ZrPbAg2F8 (Pmmm) by r²SCAN shifted to the HSE06 gap -> absorption threshold for vertical transitions at α = 1 μm⁻¹ 5.22 eV, theoretical onset–gap separation (E_onset − E_gap) 0.36 eV, absorption threshold for vertical transitions at α = 10 μm⁻¹ 5.58 eV, α_dir(589 nm) 0.00 per μm, ideal solar cell efficiency for a 0.5 μm thick absorber with direct absorption only 0.0 %
PuIn2NaBr6 (R3) by r²SCAN+rVV10 shifted to the HSE06 gap -> absorption threshold for vertical transitions at α = 1 μm⁻¹ 4.05 eV, theoretical onset–gap separation (E_onset − E_gap) 1.05 eV, absorption threshold for vertical transitions at α = 10 μm⁻¹ 5.19 eV, α_dir(589 nm) 0.00 per μm, ideal solar cell efficiency for a 0.5 μm thick absorber with direct absorption only 0.9 %